DFT results

Task: estimate the rVV10 result for HfZr2Se2Te4 [Cm].
Answer: volume of the unit cell (18 atoms) 535.6 Å³

Q: What does DFT (r2SCAN) give for hexagonal ScNi₃Zn₂ [P6/mmm]?
A: The unit cell volume (Z = 1) is 81.54 Å³ and the volume per atom is 13.59 Å³.

Task: estimate the r2SCAN+rVV10 result for digenite (Cu₉S₅).
Answer: cell volume V (hexagonal axes) 609.0 Å³ and number of atoms in the cell 42

Q: What does DFT (r2SCAN) give for NaLiTiO3 [C2/m]?
A: The unit-cell volume is 237.8 Å³, the number of formula units Z is 4 and the volume per atom is 9.910 Å³.

Q: What does DFT (PBE) give for tetragonal KNa₂SbBr₆ [P4/m]?
A: The cell volume V is 379.1 Å³ and the number of atoms in the cell is 10.

Q: What does r2SCANh give for monoclinic Be₁₉Sn₃Ge₂₀P₃₈ [P2]?
A: The unit cell volume (Z = 1) is 1438 Å³ and the volume per atom is 17.98 Å³.

Task: estimate the r2SCAN+U+rVV10 result for rhombohedral CrBO₃ [R-3c].
Answer: volume of the unit cell (hexagonal axes) 258.3 Å³ and number of formula units Z 6

Task: estimate the HSEsol result for C14 Laves phase TiCr₂.
Answer: cell volume (Z = 4) 156.0 Å³ and volume per atom 13.00 Å³

Q: What does DFT (r2SCAN) give for hexagonal NpRu₃B₂ [P6/mmm]?
A: The conventional cell volume (6 atoms) is 78.18 Å³.

Task: estimate the DFT (PBEsol) result for rhombohedral Al₂S₃ [R-3c].
Answer: volume of the unit cell (hexagonal axes) 513.6 Å³ and number of atoms in the cell 30

Task: estimate the r2SCAN+rVV10 result for monoclinic PdICl [P2₁/c].
Answer: unit cell volume (Z = 4) 324.6 Å³

Task: estimate the rev-vdW-DF2 result for InSbSeTe2 [R-3m].
Answer: unit cell volume (hexagonal axes, Z = 6) 906.0 Å³ and volume per atom 30.20 Å³

Task: estimate the AM05 result for monoclinic K₂PbI₄ [C2/m].
Answer: unit cell volume (Z = 2) 620.8 Å³

Q: What does PET-OMAD-S (machine-learned potential) give for trigonal Nb₂Ti₃W₃N₈ [P3m1]?
A: The cell volume V (Z = 1) is 160.1 Å³.

Task: estimate the r2SCAN+rVV10 result for tetragonal Li₁₅Gd₂Cu₃ [P4/mmm].
Answer: cell volume V (Z = 1) 398.6 Å³ and volume per atom 19.93 Å³

Q: What does PET-OMAD-S (machine-learned potential) give for tetragonal Mg₃BN₃ [P4/mmm]?
A: The cell volume (Z = 1) is 74.87 Å³ and the volume per atom is 10.70 Å³.